First-principles data

When monoclinic As4P3Cl3 (Pc, No. 7) is calculated with PBE+D3(BJ), the cell volume V is 476.0 Å³ and the number of formula units Z is 2.
When hexagonal Ni4GeSi (P-6, No. 174) is calculated with MACE-MPA-0 (machine-learned potential), the cell volume V is 206.7 Å³ and the number of formula units Z is 3.
When orthorhombic La2SnO5 (Pnma, No. 62) is calculated with r2SCAN, the cell volume V is 524.2 Å³, the number of formula units Z is 4 and the volume per atom is 16.38 Å³.
We ran MACE-MPA-0 (machine-learned potential) on stannite Cu2CdGeSe4 (I-42m, No. 121) and found that its cell volume V is 383.3 Å³, its number of formula units Z is 2 and its volume per atom is 23.96 Å³.
When orthorhombic Ta2HfTiO8 (Immm, No. 71) is calculated with PBEsol, the cell volume V is 278.2 Å³, the number of formula units Z is 2 and the volume per atom is 11.59 Å³.
When orthorhombic K3NaAg2SbBi (Imm2, No. 44) is calculated with PBEsol, the cell volume V is 1027 Å³ and the number of formula units Z is 4.
We ran PBEsol on monoclinic MoV3O8 (C2/m, No. 12) and found that its cell volume V (Z = 2) is 239.1 Å³.
When orthorhombic PrZn3WN5 (Pna2_1, No. 33) is calculated with r2SCAN, the cell volume V (40 atoms) is 547.6 Å³.
We ran MACE-MPA-0 (machine-learned potential) on rhombohedral InSbNAs (R3m, No. 160) and found that its cell volume V (hexagonal axes) is 567.3 Å³, its number of atoms in the cell is 24 and its volume per atom is 23.64 Å³.
We ran r2SCAN+rVV10 on monoclinic NaAsS2 (Pm, No. 6) and found that its cell volume V is 87.92 Å³ and its number of atoms in the cell is 4.
When MoPt2-type VPt2 is calculated with HSE06, the cell volume V is 85.37 Å³, the number of formula units Z is 2 and the volume per atom is 14.23 Å³.
We ran r2SCAN on monoclinic ThTe2Se (P2_1/m, No. 11) and found that its cell volume V (Z = 2) is 271.5 Å³.
When ScNbGe (P4/nmm) is calculated with r2SCAN+SOC, the cell volume V is 114.0 Å³ and the number of formula units Z is 2.
When CaAu2SiSe4 (I222) is calculated with PBEsol+D3(BJ), the cell volume V (16 atoms) is 368.4 Å³.
When orthorhombic La3Zn2In (Cmmm, No. 65) is calculated with r2SCAN, the cell volume V is 337.7 Å³, the number of atoms in the cell is 12 and the volume per atom is 28.14 Å³.
When orthorhombic WPt2Si3 (Pmc2_1, No. 26) is calculated with r2SCAN, the cell volume V is 177.1 Å³ and the number of atoms in the cell is 12.
We ran r2SCAN on tetragonal Li2BaMgN2 (P-4m2, No. 115) and found that its cell volume V is 91.86 Å³ and its number of formula units Z is 1.
When tetragonal Lu2ScInN4 (I-4m2, No. 119) is calculated with PET-MAD-S 1.6+D3(BJ) (machine-learned potential), the cell volume V is 198.9 Å³ and the number of atoms in the cell is 16.
When tetragonal Sr4PbS5 (I4/m, No. 87) is calculated with r2SCAN, the cell volume V is 549.3 Å³ and the number of atoms in the cell is 20.
When orthorhombic CeBeN2 (Cmcm, No. 63) is calculated with r2SCAN, the cell volume V (Z = 4) is 174.9 Å³.
We ran PBEsol on bcc Fe and found that its cell volume V (2 atoms) is 21.66 Å³.
We ran PBEsol on rhombohedral Hf3VO8 (R-3m, No. 166) and found that its cell volume V (hexagonal axes) is 362.9 Å³ and its number of atoms in the cell is 36.
When Ga2S3 (Cmc21) is calculated with r2SCAN+rVV10, the cell volume V is 431.2 Å³ and the number of formula units Z is 4.
When triclinic AgBiP2S6 (P-1, No. 2) is calculated with r2SCAN+rVV10, the cell volume V (Z = 2) is 438.2 Å³ and the volume per atom is 21.91 Å³.